Simulation summary

Compound & Symmetry & System & Functional & Remark & Surface energy per unit area [J/m^2] \\
\hline
KBaSiTe3 & C2/m & (001) surface & DFT-r2SCAN & may be polar & 0.5 \\
black dioptase (CuSiO3) & R-3, rhombohedral & (10-11) surface plane & r²SCAN+U+rVV10 & - & 0.8 \\
OsZrAs(10-10) & P-62m, hexagonal & slab thickness = 17.0 Å & DFT-HSE06 & doubtful: it includes the strain energy of another functional's geometry & 2.3 \\
ZrTa2Al4 & I4/mmm & (101) surface, 8.4 Å film & r²SCAN+SOC & - & 2.1 \\
Rh2CaP2(103) & I4/mmm, tetragonal & outermost layer Rh, subsurface P & DFT-r2SCAN & - & 0.8 \\
RbO3 & P21 & (10-1) surface & DFT-r2SCAN & may be polar & 0.1 \\